Calculated properties

crystal	symmetry	case	theory	remark	result	measured
As2 Mn1 O8 Zn2	#2	-	r2SCAN+U shifted to the HSE06 gap	-	E$_{onset}$ (direct absorption, α = 1/μm) 4.54 eV; calculated E$_{onset}$ − E$_g$ 1.47 eV; E$_{onset}$ (direct absorption, α = 10/μm) 5.38 eV; absorption coefficient at 589 nm from direct transitions 0.00 per μm; ideal PCE at 0.5 μm absorber thickness (direct transitions only) 0.5 %	-
Mo	#227	-	r²SCAN	-	density 9.821 g/cm³; average nearest-neighbor distance 2.730 Å; lattice parameter a 7.302 Å; mean radius of the first coordination shell around the molybdenum site 2.856 Å	Mo (bc cubic, Im-3m): density = 10.2 g/cm³ (293 K)
At5 Cs2 Li3	#12	substitutional Mn impurity at the Li site (Mn$_\text{Li}$) (6-fold site), 1 out of 9	HSE	-	lattice parameter a 17.30 Å; b-axis lattice constant 4.901 Å; c lattice constant 11.36 Å; average distance from the dopant site to its 6 nearest neighbors 3.380 Å; per-atom volume change ΔV/V$_0$ 1.095 %	-
Mn2Ni3P	R-3m	-	r²SCAN	-	atomic volume 11.8 Å³/atom	-
CrCoAl12	Amm2	-	r²SCAN	-	plasma frequency 2.71 eV; rms band velocity at the Fermi level 4.41 ×10⁵ m/s; product of resistivity and mean free path 32.1 ×10⁻¹⁶ Ω m²; minimum unscreened plasma frequency 2.04 eV; maximum plasma energy ħω_p 3.66 eV; product of resistivity and electron mean free path along the most favourable axis 18.8 ×10⁻¹⁶ Ω m²	-
C4H12BKO12Sr	P1	-	r2SCAN and r2SCAN+rVV10	signs depend on the cell's orientation	EO coefficient r23 -0.34 pm/V; EO coefficient r21 0.23 pm/V; EO coefficient r51 -0.14 pm/V; EO coefficient r52 -0.11 pm/V; EO coefficient r53 0.11 pm/V; EO coefficient r32 0.11 pm/V	-
SnGe5C2	Pmm2	-	vdW-DF3-opt2	doubtful: it includes the strain energy of another functional's geometry	ΔH$_f$ 0.42 eV atom⁻¹	-
NiTaO4	I41md	-	r2SCAN+U	-	average on-site harmonic force constant for nickel 316 N/m; average on-site harmonic force constant for tantalum 370 N/m; average on-site harmonic force constant for oxygen 217 N/m	-
C10H10N2NaO4ReS2	P-1	-	r2SCAN+SOC	-	valence-band spin-splitting energy 0.00 meV; valence-band spin-splitting strength α$_v$ 0.00 eV Å; conduction-band spin splitting Δ$_c$ 0.00 meV; coefficient α of the linear-in-k spin splitting in the conduction band 0.00 eV Å	-
B4 Cr1 Mn1	#191	-	PET-OMat-S (machine-learned potential)	-	ΔH$_f$ -0.31 eV atom⁻¹	-
Co16 La2 Ti1	#160	-	r²SCAN	-	g(E$_F$) 0.85 per eV per atom	-
Ge1 Mn1 Y1(101) surface	#129	10.3-Å-thick slab	r²SCAN	doubtful	vacuum work function 4.31 eV	-
K2 Pd3 Tl1	#166	-	r²SCAN	-	electric field gradient (EFG) V$_{zz}$ at potassium nuclei 0.12 ×10²¹ V/m²; asymmetry parameter of the electric field gradient at K 0.00; K NQCC (absolute value) 0.182 MHz; highest ν$_{NQR}$(K) 0.091 MHz; electric field gradient (EFG) V$_{zz}$ at palladium nuclei -8.04 ×10²¹ V/m²; asymmetry parameter of the electric field gradient at Pd 0.73	-
B2 Fe1 In1 O6	#148	start: r²SCAN	G0W0@r2SCAN	-	r2SCAN+G0W0 band gap 3.87 eV; smallest same-spin direct gap from G0W0 on top of r²SCAN 3.87 eV; energy separation between spin-up and spin-down conduction band edges from one-shot GW on r2SCAN 0.00 eV; exchange splitting of the valence band maximum from G₀W₀ on top of r²SCAN 0.00 eV	-
Cr1 Fe3	#225	-	r²SCAN	-	local magnetic moment on Cr -2.11 μB	-
Al1 Ga1 In1 Sb3	#44	-	HSE06+SOC	-	Seebeck coefficient along a at zero doping and T = 600 K -463 μV K⁻¹; Seebeck coefficient along a at zero doping and T = 900 K -343 μV K⁻¹; thermopower S (undoped, b direction, 600 K) -380 μV K⁻¹; thermopower S (undoped, b direction, 900 K) -258 μV K⁻¹; undoped thermopower at 600 K with ∇T along c -339 μV K⁻¹; undoped thermopower at 900 K with ∇T along c -193 μV K⁻¹	-
α-Al$_2$O$_3$	#167	Cl–H complex (Cl$_\text{O}$–H$_\text{i}$)	HSE	-	metastable (2+/1+) defect level above the top of the valence band 6.31 eV; metastable (2+/1+) defect level below the bottom of the conduction band 1.79 eV; metastable (1+/0) defect level above the top of the valence band 4.10 eV; metastable (1+/0) defect level below the bottom of the conduction band 4.01 eV	-
Ag5 F8 In1	#12	-	r²SCAN	-	atomic volume 15.7 Å³/atom	-
In1 O5 V2	#63	-	r2SCAN+U	-	Fermi-level DOS projected onto In 5s orbitals (per eV per In atom) 0.017; Fermi-level DOS projected onto In 5p orbitals (per eV per In atom) 0.013; Fermi-level DOS projected onto V 3d orbitals (per eV per V atom) 0.62; Fermi-level DOS projected onto O 2p orbitals (per eV per O atom) 0.068	-
berlinite-type GaPO$_4$	-	-	r²SCAN	-	powder SHG coefficient 0.65 pm/V; largest nonlinear optical coefficient d with fundamental and second harmonic polarised in the same direction 0.94 pm/V; Miller δ 0.157 pm/V	-
Ag2 Pt1 Sc3	#65	-	r²SCAN	-	width of the hyperbolic region 0.00 eV; avg. Im ε$_{inter}$ for λ from 800 to 2500 nm 19	-
O7 P2 Rb1 Ti1	#14	-	HSE	-	calculated energy band gap 3.11 eV	-
gamma-Sr$_3$WO$_6$	-	-	r²SCAN	-	average high-frequency dielectric constant ε$_∞$ 3.95	-
hexagonal Ta$_5$N$_6$(0001) on top of cubic GaSb(111)B, lattice match 2	-	-	r2SCAN+rVV10	this method failed a lab check: work of separation	work of separation W$_{sep}$ 1.99 J/m^2	-